* K2CdBrCl3 [Immm]: r²SCAN+rVV10 shifted to the HSE06 gap onset of direct absorption at 1 per μm 4.85 eV, theoretical onset above band gap 0.64 eV, onset of direct absorption at 10 per μm 5.31 eV, direct absorption at 589 nm 0.00 per μm, efficiency of an ideal solar cell 0.5 μm thick by direct absorption 0.0 %
* Rb2ZrSi3O9 [P63/m]: r²SCAN shifted to the HSE06 gap onset of direct absorption at 1 per μm 6.97 eV, theoretical onset above band gap 0.31 eV, onset of direct absorption at 10 per μm 7.15 eV, direct absorption at 589 nm 0.00 per μm, efficiency of an ideal solar cell 0.5 μm thick by direct absorption 0.0 %
* Na2MgZnF6 [P2_1/c]: r²SCAN shifted to the HSE06 gap onset of direct absorption at 1 per μm 8.71 eV, theoretical onset above band gap 0.76 eV, onset of direct absorption at 10 per μm 9.20 eV, direct absorption at 589 nm 0.00 per μm, efficiency of an ideal solar cell 0.5 μm thick by direct absorption 0.0 %
* Cs2LiNiF6 [C2/m]: r²SCAN+U shifted to the HSE06 gap onset of direct absorption at 1 per μm 4.42 eV, theoretical onset above band gap 1.40 eV, onset of direct absorption at 10 per μm 4.99 eV, direct absorption at 589 nm 0.00 per μm, efficiency of an ideal solar cell 0.5 μm thick by direct absorption 0.4 %